First-principles data

| Formula | Symmetry | Functional | Electron effective mass along a [m_0] |
|---|---|---|---|
| C4H10N12O2 | No. 9 | r²SCAN+rVV10 | 3.9 |